First-principles data

Pt1 Se1 Sn1 (space group Pca21, no. 29), p-type carriers by r2SCAN + spin-orbit coupling (remark: The undoped crystal's own electrons and holes change the coefficient by 10 μV/K or more up to 10¹⁹ per cm³ at 600 K and up to 10²⁰ at 900 K, and the second set's often at heavier doping and lower temperature too. Those values, of which some even have their sign reversed, hang on the gap, and on giving electrons and holes the same relaxation time. r2SCAN usually makes a gap too narrow. HSE06 gives these bands a gap of 0.67 eV) → Seebeck coefficient α for a doping density of 1e+18/cm³ at room temperature 551 uV/K, Seebeck coefficient α for a doping density of 1e+19/cm³ at room temperature 358 uV/K, Seebeck coefficient α for a doping density of 1e+20/cm³ at room temperature 189 uV/K, Seebeck coefficient α for a doping density of 1e+21/cm³ at room temperature 64 uV/K